According to r2SCAN+rVV10 shifted to the HSE06 gap, triclinic C3H6N8Na2O4 in P-1 has an index of refraction at 589 nm along a principal axis tilted 21° from a of 1.45, a refractive index at 589 nm at 24° to the c axis of 1.78 and a refractive index at 589 nm for light polarized at 29° to b of 1.84.

At the r2SCAN+SOC level, monoclinic Ga4MgO7 in C2/c shows a r2SCAN Eg w/ SOC of 3.36 eV.

At the SevenNet-0 (machine-learned potential) level, monoclinic ordered SrBr0.75Cl1.25 in Pm (+1.8% shear strain between [100] and [010]) shows a strain energy Es of 0.271 meV/atom and a shearing stress of 0.144 GPa.

At the r2SCAN meta-GGA level, BaAg2Zn in R-3m shows an optical reflectivity R at 450 nm of 61 %, an optical reflectivity R at 550 nm of 66 %, an optical reflectivity R at 633 nm of 69 % and an optical reflectivity R at 650 nm of 70 %.

According to DFT-LDA, a (10-10) slab of Ni3V (about 8 Å thick) has a vacuum work function of 5.1 eV.

At the r2SCAN meta-GGA level, tetragonal InPt5Ge in P4/mmm shows an E_form of -0.5 eV/atom.

According to r2SCAN+rVV10, rhombohedral Sn2SbTe2 in R-3m has a ρ_calc of 6.31 g/cm3, an energy relative to the most stable decomposition products of 30 meV/atom, an atomization energy per atom of 3.14 eV/atom and an electronic DOS g(EF) of 0.10 per eV per atom.

At the HSE06 hybrid DFT level, KLa2NbO6 in C2/m (+1.5% biaxial strain in the (010) plane) shows a lowest optical phonon frequency at Γ (imaginary shown as negative) of 86.49 1/cm.

According to r2SCAN with HSE06 band edges, a Sn-on-As substitution in beta-LiAsSe2 has an emission linewidth at 300 K for hole capture by the -1 charge state of 0.23 eV.

According to DFT (PBEsol), LiCo2GaO4 in I-42m (remark: not the ground state) has a mean atomic volume of 11 Å³ per atom.

At the rVV10 level, 3R-NbSe2 in R3m (-1% uniaxial strain along [11-20]) shows a density of states within about 0.2 eV of the Fermi energy of 0.982 states/eV per atom, an average Fermi velocity of 2.256 10⁵ m/s, a strain energy Es of 0.836 meV/atom and a uniaxial normal stress (compression negative) of -1.199 GPa.

According to r2SCAN+rVV10 with HSE06 band edges, P63/mmc Sc2O2S(0001) on C2/c Y2SiO5(10-1) has a valence band offset ΔEv (positive if lower in the substrate) of 2.15 eV and a conduction band offset ΔEc (positive if lower in the substrate) of -1.17 eV.

At the r2SCAN meta-GGA level, orthorhombic GaScCaS4 in Imma (at 300 K) shows a lattice thermal conductivity along the a axis of 7.1 W/m-K, a lattice thermal conductivity along the b axis of 8.0 W/m-K and a lattice thermal conductivity along [001] of 7.8 W/m-K.

At the r2SCAN+rVV10 level, a neutral Li interstitial in triclinic MnCsTe2 in P-1 (32-atom cell, from the pure elements) (remark: doubtful: it includes the strain energy of another functional's geometry) shows a defect formation enthalpy ΔHf of -1.0 eV.

According to HSE06 hybrid DFT, a Ti-on-Al substitution in monoclinic Al2Se3 in Cc (site 4a at 0.03 0.25 0.5) has a (0/+) thermodynamic transition level above the valence band edge of 0.73 eV, a donor ionization energy (0/+) of 2.24 eV, an acceptor ionization energy (-/0) of 2.04 eV and a (-/0) thermodynamic transition level below the conduction band edge of 0.93 eV.

According to r2SCAN meta-GGA, orthorhombic IrRhNiV in Pmmm has a lightness (L*) of 87, an a* coordinate in CIELAB color space of 0.00, a yellowness (b*) of 2 and a CIELAB chroma of 2.